Simulation summary

compound; symmetry; theory; remark; result
Mg2ZnO3; P-3m1; revPBE+U+D4; -; "unit cell volume 135.6 Å³; number of formula units Z 2; volume per atom 11.30 Å³"
MnFe2Pt; P3m1; DFT (PBE); doubtful; unit cell volume (Z = 1) 51.20 Å³
VPtTe4; P2/m; PBE+D3(BJ); -; "unit cell volume 148.2 Å³; number of atoms in the cell 6"
CoSiN2; Pna2_1; DFT (r2SCAN); -; unit cell volume (16 atoms) 162.4 Å³
ordered In0.25Al0.75; C2/m; DFT (PBEsol); -; unit cell volume (8 atoms) 149.2 Å³
InGaTe2; P-3m1; PET-OMAD-S+D3(BJ) (machine-learned potential); -; "unit cell volume 242.6 Å³; number of formula units Z 2"
W2AlN3; P3m1; DFT (PBE); -; "unit cell volume 138.0 Å³; number of formula units Z 2"
Si3C2Ge; Pmn2_1; PET-OMat-S (machine-learned potential); -; "unit cell volume 157.5 Å³; number of formula units Z 2; volume per atom 13.12 Å³"
Ti3SiN2; P6_3/mmc; DFT (PBEsol); -; "unit cell volume (12 atoms) 133.1 Å³; volume per atom 11.09 Å³"
GeBi2Se2Te2; Imm2; MACE-MPA-0 (machine-learned potential); -; unit cell volume (Z = 2) 451.9 Å³
Ag2CuSbTe4; I-42m; DFT-LDA; -; "unit cell volume 481.3 Å³; number of atoms in the cell 16"
BiOF; Pbcm; DFT-LDA; -; "unit cell volume 170.9 Å³; number of atoms in the cell 12; volume per atom 14.24 Å³"
YNi4B; P6/mmm; DFT (r2SCAN); -; unit cell volume (12 atoms) 145.8 Å³
Ni2SiGe; Pmc21; SevenNet-0 (machine-learned potential); -; "unit cell volume 103.4 Å³; number of atoms in the cell 8"
CrIr3; Pm-3m; DFT (PBEsol); -; unit cell volume (4 atoms) 53.95 Å³
Y8IrZn2; C2/m; DFT (r2SCAN); -; "unit cell volume (Z = 2) 586.4 Å³; volume per atom 26.65 Å³"